Computed values

C14 Ti2Ni3Si, compare: mixture by LDA → volume in the local-density approximation 11.86 Å³/atom, LDA formation energy -0.684 eV/atom, maximum local magnetic moment (LDA) 0.00 μB
Zn8Si18O41(BO3)2 [C2, monoclinic], compare: mixture by LDA → volume in the local-density approximation 13.49 Å³/atom, LDA formation energy -2.758 eV/atom